tetragonal Ba1 Cu2 O4 Sr1 (P4/mmm) | r2SCAN | formation energy per atom -1.87 eV per atom
tetragonal Ag1 Al1 Si1 Te4 (I-4) | PBEsol | elastic modulus C13 27.28 GPa | elastic modulus C33 50.93 GPa | elastic modulus C44 26.40 GPa | νH 0.261 | polycrystalline P-wave velocity 3.321 km s⁻¹ | transverse sound velocity vt of the polycrystalline aggregate 1.887 km s⁻¹
orthorhombic Ga3 Nb1 Ru4 (Pmmm) | r2SCAN | minimum ruthenium–gallium bond distance d_min 2.61 Å | minimum niobium–ruthenium bond distance d_min 2.63 Å
trigonal Al8 Sc3 Zr1 (P3m1) | r2SCAN | imaginary part of the dielectric constant due to interband transitions at 3 eV 18 | imaginary part of the dielectric constant due to interband transitions at 5 eV 9.8
Zr2Te3 (C2/m) | r²SCAN+rVV10 | reflectance at 450 nm 29 % | reflectance at 550 nm 31 % | reflectance at 633 nm 37 % | reflectance at 650 nm 38 %
orthorhombic Y2 Zn1 (Pnma) | r2SCAN | unscreened free-carrier plasma energy ħω_p 1.51 eV | minimum unscreened plasma energy over polarizations 1.35 eV | energy of the lowest plasmon mode 12.62 eV | localized surface plasmon resonance quality factor −ε1/ε2 at 633 nm 0.25 | opaque-surface solar absorptance α_sol 43 % | daylight transmittance of a 10 nm film 29 %
rhombohedral H6 K2 O6 Po1 (R-3) | r2SCAN | avg. Bader charge (K) 0.87 e | avg. Bader charge (Po) 2.43 e | avg. Bader charge (O) -1.29 e | avg. Bader charge (H) 0.59 e
rhombohedral Ca1 Cl6 Ti1 (R-3m) | r²SCAN+D3(BJ) (remark: doubtful: it relaxed to a cell whose proportions differ from the given one's by over 8%) | formation energy per atom -2.12 eV per atom
tetragonal Co2 La1 O8 Pr1 Sr1 Th1 (P4mm) | HSE06 | formation energy per atom -2.88 eV per atom
monoclinic Ag1 Cu1 Se3 Zr1 (P2_1/m) | r2SCAN | splitting of the top two valence bands 0.28 eV
Y3Mg3RhCuAu (P-6) | r2SCAN | formation energy per atom -0.54 eV per atom
monoclinic C9H5Cl2NO (P2/c) | r²SCAN+rVV10 | formation energy per atom -0.14 eV per atom